DFT results

With r²SCAN, we obtain for Zn₈Fe (#139) a volume of the conventional unit cell of 245.5 Å³ and a number of atoms in the cell of 18. Calculations on A15 SnV₃ with DFT-LDA yield a unit cell volume (Z = 2) of 114.2 Å³ and a volume per atom of 14.27 Å³. Calculations on Pb3Nb2SnO9 (P-3m1) with r²SCAN yield a conventional cell volume of 202.9 Å³ and a number of formula units Z of 1. With r2SCAN+U, we obtain for BaLa2Cr2TiO9 (Cmmm) a volume of the conventional unit cell of 360.9 Å³, a number of formula units Z of 2 and a volume per atom of 12.03 Å³. Calculations on Hg₂TeSe (#115) with HSE yield a unit cell volume (4 atoms) of 129.9 Å³. With PET-OMat-S+D3(BJ) (machine-learned potential), we obtain for Sn₂TiHfS₈ (#12) a cell volume of 524.7 Å³ and a number of atoms in the cell of 24. Calculations on Ge₇Si (#12) with Tersoff (force field) yield a unit cell volume of 712.9 Å³, a number of atoms in the cell of 32 and a volume per atom of 22.28 Å³. With r²SCAN, we obtain for LaMg2SnN (P4/mmm) a unit cell volume (Z = 1) of 103.7 Å³. Calculations on TaCsTe₃ (#194) with PET-OMat-S (machine-learned potential) yield a cell volume of 389.3 Å³ and a number of atoms in the cell of 10. Calculations on Bi₄Ra₃O₁₂ (#229) with r²SCAN yield a unit cell volume (Z = 2) of 641.8 Å³. Calculations on TlY(C₂O₄)₂·4H₂O (#88) with r2SCAN+rVV10 yield a unit cell volume of 1169 Å³, a number of formula units Z of 4 and a volume per atom of 11.24 Å³. Calculations on NiCo₂PdSi₈ (#12) with MACE-MPA-0 (machine-learned potential) yield a cell volume of 331.8 Å³ and a number of formula units Z of 2.